DFT results

Calculations on tetragonal ScTi4In5 in P4/mmm, #123 with optPBE-vdW (remark: doubtful) yield a density of states within about 0.2 eV of the Fermi level of 0.799 states/eV per atom, a spin polarisation near the Fermi level of 7.78 % and a largest spin moment on one atom of 0.408 μB. Calculations on tetragonal ScZrSi2As2 in P4mm, #99 with DFT-PBEsol yield a density of states within about 0.2 eV of the Fermi level of 0.512 states/eV per atom, a shear modulus (Hill average) of 55.76 GPa, a Young's modulus (Hill average) of 143.4 GPa, an elastic constant C11 of 185.9 GPa, an elastic constant C12 of 68.63 GPa and an elastic constant C13 of 82.18 GPa. Calculations on rhombohedral Hf2Nb3Pt in R-3m, #166 with HSEsol yield a density of states within about 0.2 eV of the Fermi level of 0.529 states/eV per atom. Calculations on rhombohedral FeMn3Ni3 in R3m, #160 (under uniaxial strain of +1.6% in the [0001] direction) with DFT-r2SCAN yield a density of states within about 0.2 eV of the Fermi level of 1.494 states/eV per atom, an energy relative to the unstrained cell of 3.725 meV/atom and a uniaxial stress, positive in tension of 6.954 GPa. Calculations on tetragonal CaCuSn in P4/nmm, #129 with DFT-HSE06 yield a density of states within about 0.2 eV of the Fermi level of 0.436 states/eV per atom. With DFT-PBEsol, we obtain for a sheet of HfZrTaS6 (+1.2% biaxial strain in its plane) a density of states within about 0.2 eV of the Fermi level of 0.335 states/eV per atom, an energy relative to the unstrained cell of 3.078 meV/atom and a mean in-plane stress, positive in tension of 1.182 N/m. Calculations on tetragonal SrRuP in P4/nmm, #129 with DFT-r2SCAN yield a density of states within about 0.2 eV of the Fermi level of 0.522 states/eV per atom. With DFT-r2SCAN, we obtain for a (110) film of MoPtPd (~11 Å thick, indexed on the ordered crystal's axes) a density of states within about 0.2 eV of the Fermi level of 0.826 states/eV per atom. With DFT-PBEsol, we obtain for tetragonal PtRhCu6 in P4/mmm, #123 a density of states within about 0.2 eV of the Fermi level of 0.689 states/eV per atom, a shear modulus (Hill average) of 55.78 GPa, a Young's modulus (Hill average) of 152.9 GPa, an elastic constant C11 of 230.7 GPa, an elastic constant C12 of 181.4 GPa and an elastic constant C13 of 179.9 GPa. Calculations on tetragonal Rh2NiAl3 in P4/mmm, #123 with HSE12s yield a density of states within about 0.2 eV of the Fermi level of 0.254 states/eV per atom. Calculations on Sc2Sn in P4/nmm with DFT-r2SCAN yield a density of states within about 0.2 eV of the Fermi level of 0.624 states/eV per atom. Calculations on rhombohedral Si2Se3 in R-3m, #166 with DFT (LDA) yield a density of states within about 0.2 eV of the Fermi level of 0.307 states/eV per atom. With DFT (LDA), we obtain for β-Sn in I41/amd a density of states within about 0.2 eV of the Fermi level of 0.488 states/eV per atom and a mean Fermi velocity of 12.38 10⁵ m/s. Calculations on a (001) film of ZrIn2 (about 14 Å thick) with DFT-PBEsol yield a density of states within about 0.2 eV of the Fermi level of 0.402 states/eV per atom. With rev-vdW-DF2, we obtain for orthorhombic Hf2GaP in Cmcm, #63 a density of states within about 0.2 eV of the Fermi level of 0.386 states/eV per atom. With r²SCAN+rVV10, we obtain for tetragonal Mo2RhNi in P4/mmm, #123 a density of states within about 0.2 eV of the Fermi level of 0.801 states/eV per atom, a mean Fermi velocity of 3.560 10⁵ m/s, a Drude plasma energy (mean over directions) of 5.979 eV, a Drude plasma energy (in the basal plane) of 6.356 eV, a Drude plasma energy (along c) of 5.143 eV and a resistivity times mean free path, ρλ (mean over directions) of 8.764 10⁻¹⁶ Ω m². With DFT-PBEsol, we obtain for NbFe2Si in Fm-3m a density of states within about 0.2 eV of the Fermi level of 0.745 states/eV per atom, a mean Fermi velocity of 1.700 10⁵ m/s, a spin polarisation near the Fermi level of 93.26 %, a shear modulus (Hill average) of 39.45 GPa, a Young's modulus (Hill average) of 112.6 GPa and an elastic constant C11 of 268.8 GPa. With DFT-PBEsol, we obtain for trigonal RuCu3Al6 in P3m1, #156 (+3.6% [1-100]/[0001] shear strain) a density of states within about 0.2 eV of the Fermi level of 0.206 states/eV per atom, an energy relative to the unstrained cell of 4.437 meV/atom and a shear stress of 2.645 GPa. With DFT (LDA), we obtain for D022 WNi3 a density of states within about 0.2 eV of the Fermi level of 0.685 states/eV per atom and a mean Fermi velocity of 3.136 10⁵ m/s. Calculations on tetragonal Hf3Te2 in I4/mmm, #139 (under uniaxial strain of +1.5% in the [100] direction) with rVV10 yield a density of states within about 0.2 eV of the Fermi level of 0.555 states/eV per atom, an energy relative to the unstrained cell of 1.499 meV/atom and a uniaxial stress, positive in tension of 1.269 GPa. With DFT-r2SCAN, we obtain for cubic WCu7 in Fm-3m, #225 a density of states within about 0.2 eV of the Fermi level of 0.959 states/eV per atom, a shear modulus (Hill average) of 57.36 GPa, a Young's modulus (Hill average) of 155.3 GPa, an elastic constant C11 of 216.5 GPa, an elastic constant C12 of 156.9 GPa and an elastic constant C44 of 88.78 GPa. Calculations on trigonal Rh3Hg2Sb in P-3m1, #164 with DFT-HSE06 yield a density of states within about 0.2 eV of the Fermi level of 0.512 states/eV per atom. Calculations on Pd2CuIn in P4/mmm with DFT-r2SCAN yield a density of states within about 0.2 eV of the Fermi level of 0.214 states/eV per atom, a mean Fermi velocity of 6.696 10⁵ m/s, a Drude plasma energy (mean over directions) of 5.039 eV, a Drude plasma energy (in the basal plane) of 4.408 eV, a Drude plasma energy (along c) of 6.108 eV and a resistivity times mean free path, ρλ (mean over directions) of 17.29 10⁻¹⁶ Ω m². Calculations on tetragonal TiZrSb in I4mm, #107 with vdW-DF3-opt2 yield a density of states within about 0.2 eV of the Fermi level of 1.027 states/eV per atom and a mean Fermi velocity of 2.427 10⁵ m/s. With TM, we obtain for CuAu2In4 in R-3m a density of states within about 0.2 eV of the Fermi level of 0.380 states/eV per atom. Calculations on tetragonal LuTiSi in P4/nmm, #129 with DFT-r2SCAN yield a density of states within about 0.2 eV of the Fermi level of 0.805 states/eV per atom, a Drude plasma energy (mean over directions) of 2.727 eV, a Drude plasma energy (in the basal plane) of 3.003 eV, a Drude plasma energy (along c) of 2.069 eV, a resistivity times mean free path, ρλ (mean over directions) of 19.98 10⁻¹⁶ Ω m² and a resistivity times mean free path, ρλ (in the basal plane) of 16.55 10⁻¹⁶ Ω m². With HSE03, we obtain for trigonal Ni2AgAl3 in P3m1, #156 a density of states within about 0.2 eV of the Fermi level of 0.283 states/eV per atom. With HISS, we obtain for monoclinic Zr2Nb2B3 in C2/m, #12 (using the Zr2Nb2C3 cell parameters) a density of states within about 0.2 eV of the Fermi level of 0.325 states/eV per atom. With DFT (LDA), we obtain for tetragonal Ta4ON in I-4m2, #119 a density of states within about 0.2 eV of the Fermi level of 0.429 states/eV per atom. With DFT-r2SCAN, we obtain for rhombohedral Hg3SnZnTe5 in R3m, #160 (using the Pb3SnZnTe5 cell parameters) (remark: doubtful: a control may not isolate what it is meant to, or may not be quite as described) a density of states within about 0.2 eV of the Fermi level of 0.254 states/eV per atom. With v2-sregTM, we obtain for Ta2In2C in R-3m (on the lattice of Zr2In2C) a density of states within about 0.2 eV of the Fermi level of 0.421 states/eV per atom. With DFT-PBEsol, we obtain for tetragonal MgCo3Al2 in P4/mmm, #123 a density of states within about 0.2 eV of the Fermi level of 0.465 states/eV per atom, a shear modulus (Hill average) of 106.2 GPa, a Young's modulus (Hill average) of 258.9 GPa, an elastic constant C11 of 272.2 GPa, an elastic constant C12 of 101.1 GPa and an elastic constant C13 of 97.59 GPa.